Calculated properties

compound & space group & system & functional & remark & result \\
\hline
MgMnTeO6 & P312 & - & hybrid DFT (HSE06) & - & theoretical band gap 4.01 eV \\
Zr$_6$C$_3$O$_2$ & C2/m & (110) surface plane, slab thickness = 4.7 Å & DFT (LDA) & doubtful: it includes the strain energy of another functional's geometry & surface formation energy 2.85 J m⁻² \\
BaCu(SeO$_3$)$_2$ & P2$_1$/c & - & DFT (r2SCAN) & - & Cu local moment 0.67 Bohr magnetons \\
Ti$_3$O$_3$N$_2$ & Cm & T/K = 600 & DFT (r2SCAN) & - & lattice thermal conductivity along the a axis within a single 100 nm grain 3.1 W/m-K; b-axis κ$_{ph}$ within one 100 nm crystallite 4.2 W/m-K; intragranular κ$_{lat}$ along the c axis (grain size 100 nm) 4.0 W/m-K \\
Pt$_2$Pd$_2$SiGe & P4mm & superlattice, 1/1 stacking & DFT (r2SCAN) & - & D$_{calc}$ 12.55 g/cc; mean nearest-neighbour distance 2.375 Å; cell parameter a 3.839 Å; unit-cell parameter c 6.319 Å; mean Si–neighbor distance (9 nearest neighbors) 2.594 Å; mean Ge–neighbor distance (9 nearest neighbors) 2.659 Å \\
Co4Pt4Ni & I4/mmm & (100) surface, 7.9 Å film & PBEsol+DMFT & - & maximum PM-phase persistent d-shell moment 1.509 Bohr magnetons; largest unscreened (instantaneous) d-shell local moment 1.887 Bohr magnetons; quasi-particle mass in units of the bare band mass 2.697 \\
LiMgPtO$_4$ & Imma & - & DFT (r2SCAN) & - & formation energy per atom -1.58 eV atom⁻¹ \\
LiTaO3 & Pnma & Ti on Ta's site & r2SCAN with HSE06 band edges & - & no-phonon line energy for electron trapping by the defect in charge state 0 3.38 eV \\